Crystal & Symmetry & Case & Method & Remark & Result \\
\hline
SrCu$_3$Sn$_4$O$_{12}$ & Im$\bar{3}$ & - & r2SCAN+U & - & calculated least direct gap 2.14 eV \\
WNi$_2$Zn & P4/mmm & - & r2SCAN & - & states at Fermi level with spin-orbit coupling 0.64 per eV per atom; cohesive energy with spin-orbit coupling 4.64 eV/atom \\
(100) Mg$_3$Fe$_{12}$Ni$_8$B$_6$ surface & Fm$\bar{3}$m & - & r2SCAN & - & surface energy 2.4 J/m² \\
AgSb$_3$O$_6$ & P2/m & - & LDA & - & energy of formation -1.0 eV per atom \\
LuAu$_2$ & P6/mmm & uniaxial [0001] strain of +3.6% & PET-OMat-S (machine-learned potential) & - & lowest optical phonon at the zone centre (negative if imaginary) 38.20 cm⁻¹ \\
Ba2Mg3Cd & P63/mmc & - & r2SCAN & - & volume 32 Å³ per atom \\
TiCoIrIn & F$\bar{4}$3m & - & r2SCAN & - & colour CIELAB (L*) 77; colour CIELAB (a*) -2; colour CIELAB (b*) -4; colour CIELAB (C*) 5 \\
TlMo$_2$O$_2$Cl$_7$ & Pmmn & - & r2SCAN+U+rVV10 & - & energy of formation -1.3 eV per atom \\
Be$_7$B$_2$C$_3$ & P6$_3$mc & - & r2SCANh & - & calculated least direct gap 2.92 eV; density 2.44 g/cm³; energy above competing phases 141 meV/atom \\
C$_{28}$H$_{20}$F$_4$N$_6$ & P2$_1$/m & under 3 GPa & r2SCAN+D3(BJ) & doubtful: the cell isn't fully relaxed; without LO-TO splitting & top optical phonon 3495 cm⁻¹ \\
Ba3HfZr2O9 & P-3m1 & +3.38% shear strain between [0001] and [11-20] & HSE06 & - & lowest optical phonon at the zone centre (negative if imaginary) 83.19 cm⁻¹ \\
Sc12Pd6Bi & Im-3 & - & r2SCAN & - & bulk modulus 80 GPa \\